Computed values

DFT (r2SCAN) gives ScPt5Sb (P4/mmm) a unit cell volume (Z = 1) of 121.1 Å³ and a volume per atom of 17.30 Å³.

PBE+U gives zinc-blende ZnSe (F-43m) a unit cell volume (8 atoms) of 190.1 Å³ and a volume per atom of 23.76 Å³.

r²SCAN+rVV10 gives Mn4CuC2As (P-6m2) a unit cell volume of 88.93 Å³ and a number of formula units Z of 1.

DFT-PBEsol gives Sr2AuSb (Fm-3m) a unit cell volume (Z = 4) of 467.3 Å³ and a volume per atom of 29.21 Å³.

DFT-PBEsol gives CdHgZn4O6 (P3m1) a unit cell volume (Z = 1) of 159.9 Å³.

DFT (r2SCAN) gives Au2In6Sn (P-3m1) a unit cell volume (Z = 2) of 465.2 Å³ and a volume per atom of 25.84 Å³.

DFT (r2SCAN) predicts that Tl2MnSnS4 (I-42m) has a unit cell volume (16 atoms) of 407.6 Å³.

DFT-PBEsol gives LaPo (Fm-3m) (remark: doubtful) a unit cell volume (Z = 4) of 280.1 Å³.

SevenNet-l3i5+D3(BJ) (machine-learned potential) predicts that C4H6N4O3Se2 (P-1) has a unit cell volume of 445.8 Å³ and a number of formula units Z of 2.

RPBE+D3 predicts that AlB3As4 (P-43m) has a unit cell volume of 129.8 Å³ and a number of atoms in the cell of 8.

DFT-PBEsol gives AuAg2Pd (P-6m2) a unit cell volume of 64.72 Å³ and a number of formula units Z of 1.

DFT-PBEsol gives BaRhCu2 (R3m) a unit cell volume (hexagonal axes, Z = 3) of 253.5 Å³.

PET-OMAD-S (machine-learned potential) gives HfV2N2 (Immm) a unit cell volume (Z = 2) of 113.8 Å³.

hybrid DFT (HSE06) predicts that Sc4P3S (Cmmm) has a unit cell volume (16 atoms) of 293.6 Å³.

DFT-PBEsol predicts that ZnPb2S3 (Immm) has a unit cell volume of 268.3 Å³ and a number of formula units Z of 2.

DFT (r2SCAN) gives CuIn2SnBi (P3m1) a unit cell volume of 128.4 Å³ and a number of formula units Z of 1.